AcH3 (Fm-3m), (111) surface, against: InP
functional: r²SCAN+rVV10
surface IE (semilocal DFT): 3.19 eV
surface electron affinity (semilocal DFT): 2.15 eV

Ca2WO5 (Pnma), (101) surface plane
functional: r²SCAN+rVV10
remark: the crystal distorts in a learned potential
surface IE (semilocal DFT): 6.12 eV
surface electron affinity (semilocal DFT): 2.91 eV